| crystal | symmetry | method | result |
|---|---|---|---|
| AlAs$_{4}$GaSc$_{2}$ | #123 | DFT-PBE | cell volume V 163.1 Å³; number of formula units Z 1 |
| Ge$_{2}$Ni$_{3}$ | #187 | DFT-r2SCAN | unit cell volume 63.80 Å³; number of atoms in the cell 5; volume per atom 12.76 Å³ |